First-principles data

Crystal	Space group	Theory	Remark	Result	observed
PdSb2	Fm-3m	r²SCAN	-	crystal density 8.114 g/cm^3; nearest-neighbor distance averaged over all atoms 2.854 Å; a-axis length 6.592 Å; average nearest-neighbor distance at the 8-coordinate Pd site 2.854 Å	PdSb2 (pyrite, Pa-3): density 8.625 g/cm³ (298 K)
Ca3LaSb3	P213	r2SCAN+rVV10	-	crystal density 4.79 g/cm^3; decomposition energy (negative if stable) -20 meV atom⁻¹; E_coh per atom 4.08 eV atom⁻¹	-
AlCoPu	Amm2	r²SCAN	-	crystal density 10.5 g/cm^3	-
CuKS3Zr	Cmcm	r²SCAN	-	crystal density 3.71 g/cm^3; E_coh per atom 4.71 eV atom⁻¹	-
Al3CdSb5	P21	r2SCAN+rVV10	-	crystal density 4.75 g/cm^3; decomposition energy (negative if stable) 31 meV atom⁻¹; E_coh per atom 3.09 eV atom⁻¹	-
CdGa3Ni4Pb	P4/nmm	GGA-PBEsol	-	crystal density 9.77 g/cm^3; decomposition energy (negative if stable) 82 meV atom⁻¹; DOS at EF 0.42 per eV per atom	-
Ru8Sn3Ti5	Pm-3m	r2SCAN+rVV10	-	crystal density 9.74 g/cm^3; E_coh per atom 6.25 eV atom⁻¹	-
As2O5	P41212	r²SCAN	-	crystal density 4.43 g/cm^3; decomposition energy (negative if stable) -141 meV atom⁻¹; E_coh per atom 4.01 eV atom⁻¹	As2O5 (P212121): cohesive energy 4.32 eV per atom; As2O5 (amorphous): density 4.32 g/cm³ (298 K)
Al3BP4	P-4m2	r²SCAN	-	crystal density 2.466 g/cm^3; nearest-neighbor distance averaged over all atoms 2.252 Å; a-axis length 3.671 Å; c-axis lattice parameter 10.77 Å; average nearest-neighbor distance at the 4-coordinate Al site 2.332 Å	-
a-Si0.61B0.39O0.571N0.822	-	r2SCAN+rVV10	a learned potential made the glass	mass per unit volume 2.419 g/cm^3; modulus of elasticity in tension 129.451 GPa; avg. CN of cations 3.578; avg. bond length 1.614 Å; formation energy -1.627 eV atom⁻¹	-
amorphous Ge40Sb23Te37	-	r2SCAN+rVV10	a learned potential made the glass	mass per unit volume 5.676 g/cm^3; modulus of elasticity in tension 32.0 GPa; CN_avg 3.09; avg. bond length 2.707 Å; formation energy 0.0826 eV atom⁻¹	-
BaBi2Na2	R-3m	HSE06+D3	-	crystal density 6.21 g/cm^3; decomposition energy (negative if stable) 59 meV atom⁻¹	-
AgBHg2Se4	I-4	r2SCAN+rVV10	-	crystal density 7.30 g/cm^3; decomposition energy (negative if stable) 49 meV atom⁻¹; E_coh per atom 2.87 eV atom⁻¹	-
GeSiS	P63/mmc	r2SCAN+rVV10	-	crystal density 3.40 g/cm^3; decomposition energy (negative if stable) 187 meV atom⁻¹; E_coh per atom 4.17 eV atom⁻¹; DOS at EF 0.03 per eV per atom	-
Br9C2Ce5	Pnma	r2SCAN+U	-	crystal density 5.12 g/cm^3	-
B2 OSr	-	r2SCAN+rVV10	-	crystal density 5.84 g/cm^3; decomposition energy (negative if stable) 358 meV atom⁻¹; E_coh per atom 5.08 eV atom⁻¹	OSr (Fm-3m): cohesive energy 1002 kJ/mol, or 5.193 eV per atom (atomization energy of the solid); OSr (cubic, Fm-3m): density 5.1 g/cm³ (298 K)
HLuOSe	P21/m	r²SCAN	-	crystal density 7.097 g/cm^3; nearest-neighbor distance averaged over all atoms 1.745 Å; a-axis length 5.596 Å; length of lattice vector b 3.925 Å; c-axis lattice parameter 6.328 Å; β (conventional cell) 114.2 °	-
MgNi2Sn2	P-3m1	r²SCAN	-	crystal density 7.31 g/cm^3; decomposition energy (negative if stable) 11 meV atom⁻¹; E_coh per atom 3.75 eV atom⁻¹; DOS at EF 0.22 per eV per atom	-
amorphous W56Co39Si5	-	r²SCAN	a learned potential made the glass; some cells are partly ordered	volumetric mass density 15.3 g/cm^3	-
amorphous Co82Si6B12 alloy (at.%)	-	r²SCAN	a learned potential made the glass	volumetric mass density 8.30 g/cm^3	-
BCoRe	Pnma	r²SCAN	-	crystal density 14.50 g/cm^3; E_coh per atom 6.30 eV atom⁻¹; DOS at EF 0.61 per eV per atom	-
GeO	P212121	r²SCAN	-	crystal density 4.77 g/cm^3; decomposition energy (negative if stable) 190 meV atom⁻¹; E_coh per atom 4.53 eV atom⁻¹	-
Cu2S	P43212	r²SCAN	-	crystal density 6.06 g/cm^3; decomposition energy (negative if stable) 24 meV atom⁻¹; E_coh per atom 3.77 eV atom⁻¹	density 5.93 g/cm³ (tetragonal, quenched high-pressure form, specific gravity); Cu2S (phase not stated): cohesive energy 3.55 eV per atom (heats of formation)
Cu2InLuTe4	I-4	r²SCAN	-	crystal density 6.16 g/cm^3; decomposition energy (negative if stable) 126 meV atom⁻¹; E_coh per atom 3.51 eV atom⁻¹	-
ordered In0.5Ga1.5O3	Cm	r²SCAN	-	crystal density 5.95 g/cm^3; decomposition energy (negative if stable) 96 meV atom⁻¹; E_coh per atom 4.69 eV atom⁻¹	-
a-(SnO2)0.65(HfO2)0.28(ZnO)0.07	-	r2SCAN+rVV10	a learned potential made the glass	mass per unit volume 7.323 g/cm^3; modulus of elasticity in tension 137.329 GPa; avg. CN of cations 5.966; avg. bond length 2.078 Å; formation energy -2.300 eV atom⁻¹	-
In4O9Sc2	P-3c1	r2SCAN+rVV10	-	crystal density 6.23 g/cm^3; decomposition energy (negative if stable) 37 meV atom⁻¹; E_coh per atom 5.52 eV atom⁻¹	-
FeNa4O3	Cc	r2SCAN+U	-	crystal density 2.76 g/cm^3; decomposition energy (negative if stable) 0 meV atom⁻¹	density 2.75 g/cm³ (single crystal)
Be4CdTe5	Imm2	r2SCAN+rVV10	-	crystal density 5.34 g/cm^3; decomposition energy (negative if stable) 29 meV atom⁻¹; E_coh per atom 3.38 eV atom⁻¹	-
BaO2Zn	P3121	r2SCAN+rVV10	-	crystal density 5.88 g/cm^3; decomposition energy (negative if stable) 7 meV atom⁻¹; E_coh per atom 4.71 eV atom⁻¹	-
Ge2HfSi	I-42d	HSE	-	crystal density 8.01 g/cm^3; decomposition energy (negative if stable) 560 meV atom⁻¹	-
Ca8Ge7VO24	P-1	r2SCANh	-	crystal density 5.09 g/cm^3; decomposition energy (negative if stable) 56 meV atom⁻¹	-